Crystal & Space group & System & Method & Absolute reflectance anisotropy between polarizations at 555 nm [points] \\
\hline
Cu$_7$Hg$_5$Rb$_{10}$Te$_{20}$ & P$\bar{4}$m2, No. 115 & wavelength: 555, thickness: 200 & r2SCAN & 3 \\